DFT results

Fe6GaSi (P4/mmm) by EV93 => magnetic moment 11.35 μB/formula unit
LiNdBe2F8 (P21) by r²SCAN (remark: 4f moments left out) => magnetic moment 0.00 μB/formula unit
LiYF4 (I41/a) by r²SCAN => magnetic moment 0.00 μB/formula unit
Y5O4F7 (Aem2) by r²SCAN0 => magnetic moment 0.00 μB/formula unit